With hybrid DFT (HSE06), we obtain for Nd4Ga2O9 in P21/c (remark: 4f moments left out) a net moment of 0.00 μB per atom.

Calculations on La4ScGaAl2O12 in R-3, #148 with DFT (r2SCAN) yield an energy of formation of -3.49 eV per atom.

Calculations on HfTiMo in P3m1 with DFT (r2SCAN) yield an energy of formation of -0.01 eV per atom.

Calculations on Bi2MgSnO6 in P2_1/c, #14 with DFT (r2SCAN) yield an elastic constant (C46) of 1.3 GPa.

Calculations on electrons as charge carriers in MgBe2P2 in P-3m1, #164 with r2SCAN with spin–orbit coupling yield a Seebeck coefficient at 900 K (doping 1e+18 per cm³) of -547 μV/K, a Seebeck coefficient at 900 K (doping 1e+19 per cm³) of -358 μV/K and a Seebeck coefficient at 900 K (doping 1e+20 per cm³) of -174 μV/K.

Calculations on Al4GeO8 in C2/m, #12 (-1% uniaxial strain parallel to [100]) with DFT (r2SCAN) yield a lowest optical phonon at the zone centre (negative if imaginary) of 174.3 cm⁻¹, a mean electronic relative permittivity of 3.032 and a long-wavelength refractive index (mean over directions) of 1.741.

With r2SCAN and r2SCAN+rVV10, we obtain for SrAl2Se4 in Cccm, #66 a highest polar longitudinal frequency of 415 cm-1.

With hybrid DFT (HSE06), we obtain for RhSCl in P3m1, #156 a calculated least direct gap of 2.71 eV, a calculated band gap with spin-orbit coupling of 2.29 eV and a calculated least direct gap with spin-orbit coupling of 2.55 eV.